{"compound": "SrZn2GaSi", "space_group": "I4mm, tetragonal", "method": "HISS", "minimum optical phonon frequency ω_min at the Γ point (imaginary modes negative) [cm⁻¹]": 92.06}